Calculated properties

PET-MAD-S 1.6 (machine-learned potential) predicts that Pd2In2Sn (space group P-3m1) has a volume of the unit cell of 101.4 Å³ and a number of atoms in the cell of 5.

PBEsol predicts that Co1 Fe2 Ni2 (space group R-3m, #166) has a unit cell volume (hexagonal axes) of 160.5 Å³ and a number of formula units Z of 3.

r²SCAN predicts that Cd1 S3 Sn12 Te10 (space group R3, #146) has a cell volume (hexagonal axes) of 2431 Å³ and a number of atoms in the cell of 78.

PET-OMat-S (machine-learned potential) predicts that Ga1 Mn1 Ru1 Ta1 (space group F-43m, #216) has a unit cell volume (Z = 4) of 228.0 Å³.

r2SCAN+rVV10 predicts that Tl2GeSe3 (space group P-1) has a unit cell volume of 348.0 Å³, a number of atoms in the cell of 12 and a volume per atom of 29.00 Å³.

HSE06 predicts that MnGa2O4 (space group C2/m) (remark: not the ground state) has a cell volume of 150.9 Å³ and a number of formula units Z of 2.

PBE predicts that TaMoN (space group P4/nmm) has a cell volume V of 74.94 Å³, a number of atoms in the cell of 6 and a volume per atom of 12.49 Å³.

PBEsol gives Hf1 P2 Zn1 (space group R3m, #160) a unit-cell volume (hexagonal axes) of 264.6 Å³ and a number of atoms in the cell of 12.

r²SCAN predicts that Ca2 O4 Ti1 (space group P4<sub>1</sub>22, #91) has a conventional cell volume of 378.0 Å³, a number of formula units Z of 4 and a volume per atom of 13.50 Å³.

r2SCAN+rVV10 predicts that As1 Ca1 (space group P-62m, #189) has a unit cell volume (12 atoms) of 312.5 Å³.

LDA gives Ta4 W5 (space group I4/mmm, #139) a unit-cell volume of 290.2 Å³, a number of formula units Z of 2 and a volume per atom of 16.12 Å³.

PBEsol gives Ba1 Nb2 O6 Sr1 (space group Fm-3m, #225) a volume of the unit cell (40 atoms) of 529.2 Å³.

r²SCAN gives Na1 O9 Sr3 Ta2 (space group P-3m1, #164) a unit cell volume of 204.9 Å³ and a number of formula units Z of 1.

r²SCAN predicts that As1 Na1 O4 Tl2 (space group P2<sub>1</sub>/m, #11) has a cell volume V (16 atoms) of 277.8 Å³.

r²SCAN gives Cd5 S1 Se4 (space group Cm, #8) a volume of the unit cell of 563.9 Å³, a number of formula units Z of 2 and a volume per atom of 28.19 Å³.

PET-MAD-S 1.6 (machine-learned potential) gives N2 Ta1 V1 (space group P3m1, #156) a unit cell volume of 46.88 Å³ and a number of formula units Z of 1.